Within GGA-PBE, ZrCo4Ga4Al4 (I4/mmm) is found to have a total magnetic moment of 0.00 μB/formula unit.
Within r2SCAN+rVV10, RbCuZnI6 (P2) is found to have a net magnetic moment of 0.00 μB per formula unit.
YNi15Sb4 (P4/m) was studied in r²SCAN, where its net magnetic moment equals 0.00 μB/formula unit.
Within r2SCANh, Ba8Ti3Nb4O24 (P-3m1, #164) is found to have a net moment of 0.00 μB/formula unit.
La2ThO5 (R-3m, #166) was studied in r²SCAN, where its net magnetic moment equals 0.00 μB/formula unit.
TaRuPt4 (F-43m) was studied in r²SCAN (remark: another spin order may be lower), where its total spin moment equals 1.47 μB per formula unit.
Cu2HgO4 (I41/a) was studied in r2SCAN+U, where its magnetic moment per formula unit equals 0.00 μB.
lanthanum(III) tungstate (C2/c, #15) was studied in r²SCAN, where its net magnetic moment equals 0.00 μB/formula unit.
Within r²SCAN, HfZr2Ti (P-6m2, #187) is found to have a total spin moment of 0.00 μB/formula unit.
disilver sulfate (Fddd, #70) was studied in r2SCAN+rVV10, where its total magnetic moment equals 0.00 μB/formula unit.
Cu9Co8Se16 (I-42m) was studied in r²SCAN (remark: the magnetic order is undecided), where its net moment per formula unit equals 6.62 μB.
Mg2Mn2N (P4/mmm, #123) was studied in GGA-PBE, where its magnetic moment equals 0.00 μB per formula unit.
Within GGA-PBEsol, Zr2CoCuSn2 (P-4m2, #115) is found to have a magnetic moment of 0.00 μB/formula unit.
YBaCuFeO5 (P4mm, #99) was studied in HSE (remark: not the ground state), where its net magnetic moment per formula unit equals 6.00 μB.
Within r²SCAN, YCu2Si (Pmmn, #59) is found to have a total spin moment of 0.00 μB/formula unit.
Na3MnCl5 (I4/mcm, #140) was studied in HISS (remark: another spin order may be lower), where its net moment equals 5.00 μB/formula unit.